With r2SCAN, we obtain for BaBeNpN3 [P-1] an enthalpy of formation of -1.26 eV/atom. Calculations on CsYCdSe3 [Cmcm] with PBEsol yield an enthalpy of formation of -1.38 eV/atom.